First-principles data

Crystal  Symmetry  System  Functional  Remark  Result
ScNi  #221  12 GPa  r2SCAN+rVV10  -  DOS within ~0.2 eV of E_F 0.571 states/eV per atom; Fermi velocity averaged over the Fermi surface 6.811 10⁵ m/s
Al2NbRu3  #123  -  PBEsol  -  DOS within ~0.2 eV of E_F 0.404 states/eV per atom; VRH shear modulus G 114.9 GPa; Young's modulus E in the Hill approximation 295.5 GPa; second-order elastic constant C11 403.4 GPa; second-order elastic constant C12 135.2 GPa; second-order elastic constant C13 149.2 GPa
hcp lutetium  -  1.5 GPa  LDA  -  DOS within ~0.2 eV of E_F 1.548 states/eV per atom; Fermi velocity averaged over the Fermi surface 3.481 10⁵ m/s
TiZn3  #225  -  PBEsol  -  DOS within ~0.2 eV of E_F 0.468 states/eV per atom; Fermi velocity averaged over the Fermi surface 3.576 10⁵ m/s; intraband plasma frequency ω_p (isotropic average) 3.754 eV; directionally averaged resistivity–mean free path product 15.21 10⁻¹⁶ Ω m²
WMoCSi  #156  -  PBEsol  -  DOS within ~0.2 eV of E_F 0.344 states/eV per atom; Fermi velocity averaged over the Fermi surface 4.468 10⁵ m/s; VRH shear modulus G 170.6 GPa; Young's modulus E in the Hill approximation 427.3 GPa; second-order elastic constant C11 446.8 GPa; second-order elastic constant C12 180.5 GPa
MoFe2B4  Immm  (001) surface, 18.8 Å film  LDA  -  DOS within ~0.2 eV of E_F 0.569 states/eV per atom; DOS spin polarization near E_F -51.80 %; maximum atom-resolved spin moment 1.550 μ_B
NiCu2Pt  #216  -  r2SCAN  -  DOS within ~0.2 eV of E_F 0.791 states/eV per atom; Fermi velocity averaged over the Fermi surface 2.722 10⁵ m/s; DOS spin polarization near E_F -60.02 %; maximum atom-resolved spin moment 0.644 μ_B; intraband plasma frequency ω_p (isotropic average) 5.057 eV; directionally averaged resistivity–mean free path product 10.13 10⁻¹⁶ Ω m²
Li3In2  #166  -  r2SCAN  -  DOS within ~0.2 eV of E_F 0.203 states/eV per atom
α-Sn  Fd-3m  +1.2% biaxial strain in the (111) plane  WC+SOC  -  DOS within ~0.2 eV of E_F 0.090 states/eV per atom
RuIr  #187  -  r2SCAN  -  DOS within ~0.2 eV of E_F 0.903 states/eV per atom; Fermi velocity averaged over the Fermi surface 5.392 10⁵ m/s
WMo2Al  #40  -  LDA+SOC  -  DOS within ~0.2 eV of E_F 0.454 states/eV per atom
Au3Pd  #221  keeping the Au3Cu lattice  LDA  doubtful  DOS within ~0.2 eV of E_F 0.309 states/eV per atom
CrB-type LaGa  Cmcm  -  r2SCAN  -  DOS within ~0.2 eV of E_F 0.708 states/eV per atom; Fermi velocity averaged over the Fermi surface 2.327 10⁵ m/s
AlB2-type yttrium diboride  #191  -0.75% (10-10) biaxial strain  PBEsol  -  DOS within ~0.2 eV of E_F 0.327 states/eV per atom; Fermi velocity averaged over the Fermi surface 5.992 10⁵ m/s; intraband plasma frequency ω_p (isotropic average) 5.274 eV; directionally averaged resistivity–mean free path product 11.19 10⁻¹⁶ Ω m²; strain energy 1.774 meV/atom; average in-plane stress (σ_xx + σ_yy)/2 (tensile > 0) -3.311 GPa
NbMo2CN2  #156  shear strain of +4.5% between the [0001] and [11-20] directions  r2SCAN  -  DOS within ~0.2 eV of E_F 0.311 states/eV per atom
ZrTiNb2N4  #119  -  PBEsol  -  DOS within ~0.2 eV of E_F 0.443 states/eV per atom; VRH shear modulus G 159.8 GPa; Young's modulus E in the Hill approximation 408.5 GPa; second-order elastic constant C11 659.0 GPa; second-order elastic constant C12 133.6 GPa; second-order elastic constant C13 125.7 GPa
rock-salt gallium(II) telluride  -  -  r2SCAN  -  DOS within ~0.2 eV of E_F 0.387 states/eV per atom; Fermi velocity averaged over the Fermi surface 11.58 10⁵ m/s; intraband plasma frequency ω_p (isotropic average) 7.634 eV; directionally averaged resistivity–mean free path product 10.46 10⁻¹⁶ Ω m²
SrAl2Si2  #164  -  PBEsol  -  DOS within ~0.2 eV of E_F 0.150 states/eV per atom; intraband plasma frequency ω_p (isotropic average) 2.075 eV; intraband plasma energy for polarisation parallel to the basal plane 2.341 eV; unscreened plasma frequency along c 1.398 eV; directionally averaged resistivity–mean free path product 58.17 10⁻¹⁶ Ω m²; ρλ figure of merit for basal-plane transport 48.08 10⁻¹⁶ Ω m²
famatinite Cu3SbS4  #121  shear strain of +2.25% between the [110] and [001] directions  revPBE  -  DOS within ~0.2 eV of E_F 0.306 states/eV per atom; strain energy 1.141 meV/atom; stress in shear 0.788 GPa
ZrRu3  #221  -  PBE  -  DOS within ~0.2 eV of E_F 1.138 states/eV per atom; Fermi velocity averaged over the Fermi surface 4.465 10⁵ m/s
rock-salt niobium(IV) carbide  -  -0.8% (001) biaxial strain  r2SCAN  -  DOS within ~0.2 eV of E_F 0.348 states/eV per atom; Fermi velocity averaged over the Fermi surface 8.517 10⁵ m/s; intraband plasma frequency ω_p (isotropic average) 7.732 eV; intraband plasma energy for polarisation parallel to the basal plane 7.768 eV; unscreened plasma frequency along c 7.659 eV; directionally averaged resistivity–mean free path product 7.105 10⁻¹⁶ Ω m²
Sc2PC2  #139  -  PBEsol  -  DOS within ~0.2 eV of E_F 0.292 states/eV per atom; VRH shear modulus G 111.8 GPa; Young's modulus E in the Hill approximation 270.0 GPa; second-order elastic constant C11 268.4 GPa; second-order elastic constant C12 115.6 GPa; second-order elastic constant C13 47.61 GPa
Hf2ZrC2N  #164  -  PW91  -  DOS within ~0.2 eV of E_F 0.167 states/eV per atom
Ta3TiC4  #65  -  PBE  -  DOS within ~0.2 eV of E_F 0.309 states/eV per atom